First-principles data

Calculations on Ge2N4O2PbSi [P1] with PBEsol+D3(BJ) yield a cell volume V (Z = 1) of 139.4 Å³.
With MACE-MPA-0 (machine-learned potential), we obtain for C2Ge5Si3 [R3m] a cell volume V (hexagonal axes) of 530.8 Å³, a number of atoms in the cell of 30 and a volume per atom of 17.69 Å³.
With PBEsol, we obtain for AuEr [Cmcm] a cell volume V (8 atoms) of 186.2 Å³ and a volume per atom of 23.28 Å³.
Calculations on MgSe8Ta4 [C2/m] with r²SCAN yield a cell volume V (Z = 2) of 576.9 Å³ and a volume per atom of 22.19 Å³.
With r²SCAN, we obtain for Co5Ni5Y2 [Pmmm] a cell volume V of 163.2 Å³ and a number of atoms in the cell of 12.
With MACE-MPA-0+D3(BJ) (machine-learned potential), we obtain for CdO6V2 [Amm2] a cell volume V (18 atoms) of 316.0 Å³.
Calculations on O8P2Pd3 [P-1] with HSE06 yield a cell volume V (Z = 1) of 183.8 Å³ and a volume per atom of 14.14 Å³.
With PBE+D3(BJ), we obtain for B3 AlP a cell volume V of 162.3 Å³ and a number of atoms in the cell of 8.
Calculations on Ti3SnO8 [P3m1] with rigid-ion Morse (force field) yield a cell volume V (Z = 1) of 295.4 Å³ and a volume per atom of 24.62 Å³.
With LAK, we obtain for PbSn3Se2S2 [Cmmm] a cell volume V of 454.6 Å³ and a number of atoms in the cell of 16.
With optB88-vdW, we obtain for alpha-NaS2Sb a cell volume V (16 atoms) of 384.6 Å³.
Calculations on Cu2Ni5Ru [Immm] with r²SCAN yield a cell volume V of 180.9 Å³ and a number of atoms in the cell of 16.
Calculations on CPThU [P4/nmm] with r²SCAN yield a cell volume V of 166.6 Å³, a number of formula units Z of 2 and a volume per atom of 20.83 Å³.
Calculations on MnFeNi [Fmm2] with MEAM (force field) yield a cell volume V (Z = 4) of 141.3 Å³.
Calculations on GeSe2Sn [P21/m] with rev-vdW-DF2 yield a cell volume V of 204.7 Å³ and a number of atoms in the cell of 8.
With r²SCAN+U, we obtain for monoclinic AsFeO4 a cell volume V (24 atoms) of 301.0 Å³ and a volume per atom of 12.54 Å³.